First-principles data

With r²SCAN, we obtain for Sc3Pb (I4/mmm) a cell volume (8 atoms) of 189.4 Å³ and a volume per atom of 23.67 Å³. Calculations on KGe3As3 (Pnma) with r²SCAN yield a volume of the unit cell of 754.0 Å³, a number of atoms in the cell of 28 and a volume per atom of 26.93 Å³. Calculations on K2LiScF6 (R-3m) with HSE06 yield a unit cell volume (hexagonal axes, 60 atoms) of 867.6 Å³. With rev-vdW-DF2, we obtain for CuN2 (R-3m) a unit cell volume (hexagonal axes) of 81.57 Å³ and a number of formula units Z of 3. With PET-MAD-S 1.6 (machine-learned potential), we obtain for InAlPSb (R3m) a volume of the unit cell (hexagonal axes) of 326.3 Å³, a number of formula units Z of 3 and a volume per atom of 27.20 Å³. Calculations on Sc6YN7 (Immm) with PBE yield a unit cell volume of 336.2 Å³ and a number of atoms in the cell of 28. With mBEEF, we obtain for BaHgBiH (P4/nmm) a cell volume V (Z = 2) of 212.5 Å³ and a volume per atom of 26.56 Å³. With r2SCAN+D3(BJ)-ATM, we obtain for Y3AgZn2 (P4/mmm) a volume of the unit cell (6 atoms) of 136.1 Å³ and a volume per atom of 22.68 Å³. With r²SCAN, we obtain for Na2BeCoO4 (Pc) a unit cell volume of 185.0 Å³ and a number of formula units Z of 2. Calculations on Hf3TiC2Se2 (P-3m1) with SevenNet-l3i5 (machine-learned potential) yield a conventional cell volume of 248.0 Å³ and a number of formula units Z of 2. Calculations on Nb with PBE yield a unit cell volume (2 atoms) of 36.12 Å³. With r2SCAN+rVV10, we obtain for FrCeSe2 (R-3m) a volume of the unit cell (hexagonal axes) of 429.6 Å³ and a number of atoms in the cell of 12. With rVV10, we obtain for 1T-HfS2 a unit cell volume (Z = 1) of 68.17 Å³. Calculations on ilmenite AgSbO3 (R-3) with r²SCAN yield a volume of the conventional unit cell (hexagonal axes, 30 atoms) of 414.3 Å³. With r2SCAN+rVV10, we obtain for TeO (P21) a volume of the unit cell of 1001 Å³ and a number of formula units Z of 24. With r²SCAN, we obtain for Cs2TaOBr4Cl (I4mm) a unit cell volume of 610.4 Å³ and a number of atoms in the cell of 18.